When SrGaS3 [P-1, No. 2] (at T = 600 K) is calculated with DFT-r2SCAN, the lattice thermal conductivity is 1.1 W m-1 K-1, the κ_L (isotopically pure) is 1.1 W m-1 K-1, the lattice thermal conductivity at a crystallite size of 100 nm is 0.89 W m-1 K-1, the phonon thermal diffusivity is 0.64 mm²/s, the constant-volume volumetric heat capacity ρc_v is 1.68 MJ/(m³ K) and the heat-capacity-weighted phonon–phonon linewidth in per cent of frequency is 6.6. We ran DFT-r2SCAN on Ca2V2O7 [P-1, No. 2] (at T = 600 K) and found that its lattice thermal conductivity is 1.7 W m-1 K-1, its κ_L (isotopically pure) is 1.7 W m-1 K-1, its lattice thermal conductivity at a crystallite size of 100 nm is 1.6 W m-1 K-1, its phonon thermal diffusivity is 0.58 mm²/s, its constant-volume volumetric heat capacity ρc_v is 2.87 MJ/(m³ K) and its heat-capacity-weighted phonon–phonon linewidth in per cent of frequency is 7.2. When Y2CoTiO6 [P21/c, No. 14] (at T = 600 K) is calculated with r²SCAN+U, the a-axis phonon thermal conductivity κ_ph is 2.7 W m-1 K-1, the lattice thermal conductivity κ_l in the b direction is 2.7 W m-1 K-1 and the lattice thermal conductivity along the c axis is 2.5 W m-1 K-1. When CuSe2O5 [C2/c] (at 300 K) is calculated with r²SCAN+rVV10, the a-axis phonon thermal conductivity κ_ph is 1.8 W m-1 K-1, the lattice thermal conductivity κ_l in the b direction is 1.9 W m-1 K-1 and the lattice thermal conductivity along the c axis is 2.3 W m-1 K-1. We ran DFT-r2SCAN on LaNbO4 [P2/c, No. 13] (at T = 300 K) and found that its lattice thermal conductivity is 5.0 W m-1 K-1, its κ_L (isotopically pure) is 5.0 W m-1 K-1, its lattice thermal conductivity at a crystallite size of 100 nm is 3.7 W m-1 K-1, its phonon thermal diffusivity is 2.1 mm²/s, its constant-volume volumetric heat capacity ρc_v is 2.34 MJ/(m³ K) and its heat-capacity-weighted phonon–phonon linewidth in per cent of frequency is 2.4. When K2LiInAs2 [Cmce, No. 64] (at T = 300 K) is calculated with r²SCAN+rVV10, the lattice thermal conductivity is 2.0 W m-1 K-1, the κ_L (isotopically pure) is 2.0 W m-1 K-1, the lattice thermal conductivity at a crystallite size of 100 nm is 1.4 W m-1 K-1, the phonon thermal diffusivity is 1.3 mm²/s, the constant-volume volumetric heat capacity ρc_v is 1.50 MJ/(m³ K) and the heat-capacity-weighted phonon–phonon linewidth in per cent of frequency is 1.6. When RbCrV2O7 [P2/c, No. 13] (at T = 600 K) is calculated with r²SCAN+U, the lattice thermal conductivity is 2.2 W m-1 K-1, the κ_L (isotopically pure) is 2.2 W m-1 K-1, the lattice thermal conductivity at a crystallite size of 100 nm is 1.9 W m-1 K-1, the phonon thermal diffusivity is 0.72 mm²/s, the constant-volume volumetric heat capacity ρc_v is 3.00 MJ/(m³ K) and the heat-capacity-weighted phonon–phonon linewidth in per cent of frequency is 3.5. When Zr5Ge3 [P63/mcm] (at 600 K) is calculated with DFT-r2SCAN (remark: metallic, and in good metals electrons carry most of the heat; by r2SCAN, their part is 17 W/(m K) at 300 K; the lattice part leaves out scattering by electrons, so may be too high), the a-axis phonon thermal conductivity κ_ph is 5.1 W m-1 K-1, the lattice thermal conductivity κ_l in the b direction is 5.1 W m-1 K-1 and the lattice thermal conductivity along the c axis is 7.8 W m-1 K-1. When Sr6YCr(BO3)6 [R-3, No. 148] (at T = 600 K) is calculated with r²SCAN+U, the lattice thermal conductivity is 1.4 W m-1 K-1, the κ_L (isotopically pure) is 1.4 W m-1 K-1, the lattice thermal conductivity at a crystallite size of 100 nm is 1.3 W m-1 K-1, the phonon thermal diffusivity is 0.47 mm²/s, the constant-volume volumetric heat capacity ρc_v is 2.92 MJ/(m³ K) and the heat-capacity-weighted phonon–phonon linewidth in per cent of frequency is 5.0. When BaGe2P2 [P42mc, No. 105] (at T = 600 K) is calculated with DFT-r2SCAN, the lattice thermal conductivity is 1.1 W m-1 K-1, the κ_L (isotopically pure) is 1.1 W m-1 K-1, the lattice thermal conductivity at a crystallite size of 100 nm is 0.80 W m-1 K-1, the phonon thermal diffusivity is 0.69 mm²/s, the constant-volume volumetric heat capacity ρc_v is 1.62 MJ/(m³ K) and the heat-capacity-weighted phonon–phonon linewidth in per cent of frequency is 4.0. We ran r²SCAN+rVV10 on InAlAs2 [R3m, No. 160] (at T = 300 K) and found that its lattice thermal conductivity is 25 W m-1 K-1, its κ_L (isotopically pure) is 25 W m-1 K-1, its lattice thermal conductivity at a crystallite size of 100 nm is 11 W m-1 K-1, its phonon thermal diffusivity is 17 mm²/s, its constant-volume volumetric heat capacity ρc_v is 1.50 MJ/(m³ K) and its heat-capacity-weighted phonon–phonon linewidth in per cent of frequency is 0.52. We ran r²SCAN+U on SrCo3(P2O7)2 [P21/c, No. 14] (at T = 300 K) and found that its a-axis phonon thermal conductivity κ_ph is 2.9 W m-1 K-1, its lattice thermal conductivity κ_l in the b direction is 2.7 W m-1 K-1 and its lattice thermal conductivity along the c axis is 3.1 W m-1 K-1. When Sr6N2Te3 [I4/mmm] (at 600 K) is calculated with r²SCAN+rVV10, the lattice thermal conductivity is 1.1 W m-1 K-1, the κ_L (isotopically pure) is 1.1 W m-1 K-1, the lattice thermal conductivity at a crystallite size of 100 nm is 0.97 W m-1 K-1, the phonon thermal diffusivity is 0.82 mm²/s, the constant-volume volumetric heat capacity ρc_v is 1.34 MJ/(m³ K) and the heat-capacity-weighted phonon–phonon linewidth in per cent of frequency is 6.0. We ran DFT-r2SCAN on La4O4S3 [Amm2, No. 38] (at T = 300 K) and found that its a-axis phonon thermal conductivity κ_ph is 6.2 W m-1 K-1, its lattice thermal conductivity κ_l in the b direction is 7.7 W m-1 K-1 and its lattice thermal conductivity along the c axis is 3.6 W m-1 K-1. When TaMnFeSn [F-43m] (at 600 K) is calculated with DFT-r2SCAN, the lattice thermal conductivity is 5.5 W m-1 K-1, the κ_L (isotopically pure) is 5.6 W m-1 K-1, the lattice thermal conductivity at a crystallite size of 100 nm is 4.4 W m-1 K-1, the phonon thermal diffusivity is 2.1 mm²/s, the constant-volume volumetric heat capacity ρc_v is 2.68 MJ/(m³ K) and the heat-capacity-weighted phonon–phonon linewidth in per cent of frequency is 1.4. We ran DFT-r2SCAN on YCuS2 [P3m1, No. 156] (at T = 300 K) and found that its a-axis phonon thermal conductivity κ_ph is 3.4 W m-1 K-1, its lattice thermal conductivity κ_l in the b direction is 3.4 W m-1 K-1 and its lattice thermal conductivity along the c axis is 2.7 W m-1 K-1. We ran r²SCAN+U on MnSiF6 [R-3, No. 148] (at T = 300 K) and found that its lattice thermal conductivity is 3.2 W m-1 K-1, its κ_L (isotopically pure) is 3.2 W m-1 K-1, its lattice thermal conductivity at a crystallite size of 100 nm is 2.5 W m-1 K-1, its phonon thermal diffusivity is 1.2 mm²/s, its constant-volume volumetric heat capacity ρc_v is 2.64 MJ/(m³ K) and its heat-capacity-weighted phonon–phonon linewidth in per cent of frequency is 3.3. We ran DFT-r2SCAN on NaTbGeO4 [Pnma, No. 62] (at T = 300 K) and found that its lattice thermal conductivity is 4.2 W m-1 K-1, its κ_L (isotopically pure) is 4.2 W m-1 K-1, its lattice thermal conductivity at a crystallite size of 100 nm is 2.9 W m-1 K-1, its phonon thermal diffusivity is 1.8 mm²/s, its constant-volume volumetric heat capacity ρc_v is 2.31 MJ/(m³ K) and its heat-capacity-weighted phonon–phonon linewidth in per cent of frequency is 2.2. We ran r²SCAN+U on ScZrMoO6 [P42nm, No. 102] (at T = 600 K) and found that its a-axis phonon thermal conductivity κ_ph is 3.2 W m-1 K-1, its lattice thermal conductivity κ_l in the b direction is 3.2 W m-1 K-1 and its lattice thermal conductivity along the c axis is 3.2 W m-1 K-1. We ran r²SCAN+rVV10 on CuSb2F12 [P-1, No. 2] (at T = 300 K) and found that its lattice thermal conductivity is 1.5 W m-1 K-1, its κ_L (isotopically pure) is 1.5 W m-1 K-1, its lattice thermal conductivity at a crystallite size of 100 nm is 1.4 W m-1 K-1, its phonon thermal diffusivity is 0.57 mm²/s, its constant-volume volumetric heat capacity ρc_v is 2.64 MJ/(m³ K) and its heat-capacity-weighted phonon–phonon linewidth in per cent of frequency is 3.7. We ran DFT-r2SCAN on Mg2Al4Si5O18 [Cccm] (at 600 K) and found that its lattice thermal conductivity is 3.7 W m-1 K-1, its κ_L (isotopically pure) is 3.7 W m-1 K-1, its lattice thermal conductivity at a crystallite size of 100 nm is 2.9 W m-1 K-1, its phonon thermal diffusivity is 1.4 mm²/s, its constant-volume volumetric heat capacity ρc_v is 2.64 MJ/(m³ K) and its heat-capacity-weighted phonon–phonon linewidth in per cent of frequency is 3.2. When Na2CuP2O7 [C2/c] (at 300 K) is calculated with DFT-r2SCAN, the a-axis phonon thermal conductivity κ_ph is 1.6 W m-1 K-1, the lattice thermal conductivity κ_l in the b direction is 1.4 W m-1 K-1 and the lattice thermal conductivity along the c axis is 1.9 W m-1 K-1. When BaAg2Hg2O4 [P4/nbm, No. 125] (at T = 300 K) is calculated with DFT-r2SCAN, the lattice thermal conductivity is 1.5 W m-1 K-1, the κ_L (isotopically pure) is 1.5 W m-1 K-1, the lattice thermal conductivity at a crystallite size of 100 nm is 1.2 W m-1 K-1, the phonon thermal diffusivity is 0.74 mm²/s, the constant-volume volumetric heat capacity ρc_v is 1.97 MJ/(m³ K) and the heat-capacity-weighted phonon–phonon linewidth in per cent of frequency is 4.3. When ZnV2Te2O10 [P-1] (at 300 K) is calculated with DFT-r2SCAN, the lattice thermal conductivity is 2.8 W m-1 K-1, the κ_L (isotopically pure) is 2.8 W m-1 K-1, the lattice thermal conductivity at a crystallite size of 100 nm is 2.3 W m-1 K-1, the phonon thermal diffusivity is 1.1 mm²/s, the constant-volume volumetric heat capacity ρc_v is 2.58 MJ/(m³ K) and the heat-capacity-weighted phonon–phonon linewidth in per cent of frequency is 3.0.